Computed values

zinc-blende ZnS (F-43m)
functional: PET-OMAD-S (machine-learned potential)
unit cell volume (Z = 4): 153.8 Å³

BiMo$_{3}$ (Pm$\bar{3}$n, no. 223)
functional: DFT (LDA)
volume of the unit cell: 133.7 Å³
number of atoms in the cell: 8

AuCa$_{2}$CuSn$_{2}$Zn$_{4}$ (Amm2, no. 38)
functional: DFT-r2SCAN
cell volume V: 413.4 Å³
number of atoms in the cell: 20

hexagonal Mn5Ge3 (P63/mcm)
functional: revTPSS
unit cell volume (Z = 2): 211.4 Å³

FeLa$_{2}$LiO$_{6}$ (R$\bar{3}$, no. 148)
functional: MACE-MPA-0 (machine-learned potential)
remark: not the ground state
conventional cell volume (hexagonal axes): 355.8 Å³
number of formula units Z: 3

YScAlN3 (C2/c)
functional: DFT-PBEsol
unit-cell volume: 274.8 Å³
number of formula units Z: 4

CaNiGeSi2 (I4mm)
functional: PET-OMat-S (machine-learned potential)
volume of the conventional unit cell (10 atoms): 169.7 Å³

ordered In$_{0.4}$Ga$_{0.2}$Al$_{0.4}$Sb (R3m, no. 160)
functional: DFT-PBEsol
unit cell volume (hexagonal axes, 30 atoms): 935.1 Å³

CdHgMg$_{2}$Te$_{4}$ (Cm, no. 8)
functional: DFT-PBEsol
cell volume V: 539.7 Å³
number of formula units Z: 2

Ag2HgPbSe4 (Pmn21)
functional: DFT-r2SCAN
unit cell volume (16 atoms): 463.9 Å³

Al$_{2}$CNY$_{6}$ (P4/mmm, no. 123)
functional: DFT-PBEsol
volume of the conventional unit cell: 218.8 Å³
number of formula units Z: 1

Cs2Ce2PuSe6 (C2/m)
functional: r2SCAN+rVV10
cell volume V (Z = 2): 803.2 Å³
volume per atom: 36.51 Å³